Simulation summary

- SrPtH4 (Immm, No. 71): DFT (PBEsol) wavenumber of the lowest-lying optical phonon at the Brillouin zone centre (negative if imaginary) 96.56 cm⁻¹
- RbNaAsH (P3m1, No. 156): PET-OMat-S (machine-learned potential) wavenumber of the lowest-lying optical phonon at the Brillouin zone centre (negative if imaginary) 54.89 cm⁻¹
- Au2HgSiS2Se2 (Fmm2, No. 42), fixed Ag2HgSiS2Se2 cell: r2SCAN meta-GGA wavenumber of the lowest-lying optical phonon at the Brillouin zone centre (negative if imaginary) -41.41 cm⁻¹
- Bi3SbS4Br4 (P1, No. 1), (100) biaxial strain, ε = +1.2%: r2SCAN+D3(BJ) wavenumber of the lowest-lying optical phonon at the Brillouin zone centre (negative if imaginary) 36.21 cm⁻¹
- Ba2MgAs2 (Cmc21, No. 36): DFT (PBEsol) wavenumber of the lowest-lying optical phonon at the Brillouin zone centre (negative if imaginary) 58.39 cm⁻¹
- Y2IrSi (Amm2): HSE06 hybrid DFT wavenumber of the lowest-lying optical phonon at the Brillouin zone centre (negative if imaginary) 89.19 cm⁻¹
- La2Y2PSbBi2 (P2/m, No. 10): DFT (PBEsol) wavenumber of the lowest-lying optical phonon at the Brillouin zone centre (negative if imaginary) 53.98 cm⁻¹
- K2LiScI2Br4 (I4/m, No. 87), (110) biaxial strain, ε = +0.75%: r2SCAN meta-GGA wavenumber of the lowest-lying optical phonon at the Brillouin zone centre (negative if imaginary) 12.69 cm⁻¹, average ε∞ 3.445, n∞ (orientational average) 1.856
- Ga2Se3 (Pnma), on the lattice of Sb2Se3: r2SCAN+rVV10 wavenumber of the lowest-lying optical phonon at the Brillouin zone centre (negative if imaginary) -48.36 cm⁻¹
- TlSe-type InGaTe2 (I4/mcm, No. 140): DFT-LDA (remark: doubtful) wavenumber of the lowest-lying optical phonon at the Brillouin zone centre (negative if imaginary) -45.30 cm⁻¹
- B5Bi2As2Sb (R3m, No. 160), (0001) biaxial strain, ε = -1%: r2SCAN meta-GGA wavenumber of the lowest-lying optical phonon at the Brillouin zone centre (negative if imaginary) 51.78 cm⁻¹
- Ba2CaScSb2 (P-4m2, No. 115): optB88-vdW wavenumber of the lowest-lying optical phonon at the Brillouin zone centre (negative if imaginary) 48.68 cm⁻¹